{"formula": "Nb6Cr", "sg": "C2/m", "case": "uniaxial strain ε = -0.5% along [100]", "xc": "r2SCAN+rVV10", "density of states within about 0.2 eV of the Fermi energy [states/eV per atom]": 1.192, "strain energy per atom [meV per atom]": 0.095, "stress along the uniaxial loading direction (positive for tension) [GPa]": -0.442}
{"formula": "Fe4Cd3Ge", "sg": "P4/mmm", "case": "on the lattice of Fe4Al3Ge", "xc": "PBEsol+SOC", "density of states within about 0.2 eV of the Fermi energy [states/eV per atom]": 0.858, "maximum atom-resolved spin moment [μB]": 1.799, "maximum magnitude of the site-projected orbital moment [μB]": 0.062}
{"formula": "Ti2SeS", "sg": "Imma", "xc": "r2SCAN", "density of states within about 0.2 eV of the Fermi energy [states/eV per atom]": 0.711}
{"formula": "D022 NbGa3", "xc": "HSEsol", "density of states within about 0.2 eV of the Fermi energy [states/eV per atom]": 0.097}
{"formula": "Nb2WRe5", "sg": "Imm2", "xc": "LDA", "density of states within about 0.2 eV of the Fermi energy [states/eV per atom]": 0.854}
{"formula": "TiNb3", "sg": "Fm-3m", "xc": "PBEsol", "density of states within about 0.2 eV of the Fermi energy [states/eV per atom]": 1.732, "mean magnitude of the group velocity on the Fermi surface [10⁵ m/s]": 4.193, "G_VRH [GPa]": 25.04, "Hill-averaged Young's modulus [GPa]": 71.46, "elastic tensor component C11 [GPa]": 221.2, "elastic tensor component C12 [GPa]": 134.1, "experiment": "Ti0.25Nb0.75 (alloy, Im-3m): Young's modulus 104 GPa (298 K, dynamic impact)"}
{"formula": "Ru", "case": "biaxially strained by +0.8% in the (0001) plane", "xc": "SCAN", "density of states within about 0.2 eV of the Fermi energy [states/eV per atom]": 0.744, "mean magnitude of the group velocity on the Fermi surface [10⁵ m/s]": 7.159, "strain energy per atom [meV per atom]": 3.564, "average in-plane stress (tensile positive) [GPa]": 5.423}
{"formula": "CoNi2Te2(010) surface", "sg": "Ibam", "case": "t_film = 10.4 Å", "xc": "r2SCAN", "density of states within about 0.2 eV of the Fermi energy [states/eV per atom]": 0.689}
{"formula": "TaWCo3Cu", "sg": "R3m", "xc": "PBEsol", "density of states within about 0.2 eV of the Fermi energy [states/eV per atom]": 1.346, "spin polarisation near the Fermi level [%]": 3.45, "maximum atom-resolved spin moment [μB]": 0.139}
{"formula": "AgCu9", "sg": "P4/mmm", "case": "(101) surface, 5.1 Å film", "xc": "HSEsol", "remark": "doubtful: the k-mesh, or the interpolation on it, may be too coarse", "density of states within about 0.2 eV of the Fermi energy [states/eV per atom]": 0.283}
{"formula": "MgScCu2(110) surface", "sg": "Fm-3m", "case": "t_film = 6.7 Å", "xc": "TM", "density of states within about 0.2 eV of the Fermi energy [states/eV per atom]": 0.715}
{"formula": "Hf2CSi", "sg": "P63/mmc", "xc": "LDA (VWN)", "density of states within about 0.2 eV of the Fermi energy [states/eV per atom]": 0.333}
{"formula": "Ga2B2N3Sb", "sg": "R3m", "xc": "r2SCAN+rVV10", "density of states within about 0.2 eV of the Fermi energy [states/eV per atom]": 0.098}
{"formula": "Ag4NiIn3", "sg": "P2/m", "case": "+3% (100) biaxial strain, out-of-plane dimension fixed", "xc": "WC", "density of states within about 0.2 eV of the Fermi energy [states/eV per atom]": 0.374}
{"formula": "Mg6Rh2Pt", "sg": "P-3m1", "case": "biaxially strained by -2% in the (0001) plane", "xc": "SCAN", "density of states within about 0.2 eV of the Fermi energy [states/eV per atom]": 0.263}
{"formula": "Hf3Ga2", "sg": "P4/mbm", "xc": "r2SCAN", "density of states within about 0.2 eV of the Fermi energy [states/eV per atom]": 0.998, "G_VRH [GPa]": 77.57, "Hill-averaged Young's modulus [GPa]": 193.9, "elastic tensor component C11 [GPa]": 237.6, "elastic tensor component C12 [GPa]": 63.85, "elastic tensor component C13 [GPa]": 102.1}
{"formula": "CaZn", "sg": "Cmcm", "case": "+2.4% shear, axes [100] and [010]", "xc": "LDA", "density of states within about 0.2 eV of the Fermi energy [states/eV per atom]": 0.828, "strain energy per atom [meV per atom]": 0.799, "τ [GPa]": 0.430}
{"formula": "Ti2PSb", "sg": "P63/mmc", "case": "uniaxial strain ε = +1% along [11-20]", "xc": "HSE12s", "density of states within about 0.2 eV of the Fermi energy [states/eV per atom]": 0.285, "strain energy per atom [meV per atom]": 0.799, "stress along the uniaxial loading direction (positive for tension) [GPa]": 1.488}
{"formula": "NbIrNiAl", "sg": "F-43m", "xc": "PBEsol", "density of states within about 0.2 eV of the Fermi energy [states/eV per atom]": 1.107, "mean magnitude of the group velocity on the Fermi surface [10⁵ m/s]": 2.122}
{"formula": "La5CS4(110) surface", "sg": "I4/m", "case": "t_film = 6.4 Å", "xc": "optB88-vdW", "density of states within about 0.2 eV of the Fermi energy [states/eV per atom]": 0.525}
{"formula": "NdRhIn2", "sg": "Cmcm", "xc": "PBEsol", "density of states within about 0.2 eV of the Fermi energy [states/eV per atom]": 1.540, "spin polarisation near the Fermi level [%]": 74.76, "maximum atom-resolved spin moment [μB]": 3.186}
{"formula": "Pt3Pd2Zn4(0001) surface", "sg": "P-3m1", "case": "t_film = 8.0 Å", "xc": "HISS", "remark": "doubtful", "density of states within about 0.2 eV of the Fermi energy [states/eV per atom]": 0.189}
{"formula": "HfSbTe(100) surface", "sg": "Immm", "case": "t_film = 7.7 Å", "xc": "TM", "density of states within about 0.2 eV of the Fermi energy [states/eV per atom]": 0.490}
{"formula": "Hf2AlSi2", "sg": "Immm", "xc": "PBEsol", "density of states within about 0.2 eV of the Fermi energy [states/eV per atom]": 0.402, "G_VRH [GPa]": 86.83, "Hill-averaged Young's modulus [GPa]": 217.6, "ν (Hill average)": 0.253, "vL (polycrystal) [km s⁻¹]": 5.430, "S-wave velocity of the polycrystalline material [km s⁻¹]": 3.122}
{"formula": "HfPd6Cd", "sg": "P4/mmm", "xc": "r2SCAN", "density of states within about 0.2 eV of the Fermi energy [states/eV per atom]": 0.652}
{"formula": "YNiSiN", "sg": "P4/nmm", "case": "(100) surface, 3.6 Å film", "xc": "mBEEF", "density of states within about 0.2 eV of the Fermi energy [states/eV per atom]": 0.260}
{"formula": "NiTa", "sg": "P4/nmm", "xc": "PBEsol", "density of states within about 0.2 eV of the Fermi energy [states/eV per atom]": 0.531, "mean magnitude of the group velocity on the Fermi surface [10⁵ m/s]": 4.259, "G_VRH [GPa]": 87.11, "Hill-averaged Young's modulus [GPa]": 232.1, "elastic tensor component C11 [GPa]": 299.0, "elastic tensor component C12 [GPa]": 205.1}
{"formula": "In7Al", "sg": "P-6m2", "xc": "HISS+SOC", "density of states within about 0.2 eV of the Fermi energy [states/eV per atom]": 0.376}
{"formula": "Sc6Al2CN", "sg": "Fm-3m", "case": "uniaxial strain ε = -1.2% along [111]", "xc": "HSE06", "density of states within about 0.2 eV of the Fermi energy [states/eV per atom]": 0.258}
{"formula": "RhAu2Zn3", "sg": "P4/mmm", "case": "(110) surface, 8.6 Å film", "xc": "r2SCAN", "remark": "doubtful", "density of states within about 0.2 eV of the Fermi energy [states/eV per atom]": 0.343}
{"formula": "LaZn2In(001) surface", "sg": "Pmma", "case": "t_film = 15.3 Å", "xc": "r2SCAN+SOC", "density of states within about 0.2 eV of the Fermi energy [states/eV per atom]": 0.469}
{"formula": "CdHg2Se3", "sg": "F222", "xc": "LDA", "remark": "doubtful: the k-mesh, or the interpolation on it, may be too coarse", "density of states within about 0.2 eV of the Fermi energy [states/eV per atom]": 0.292}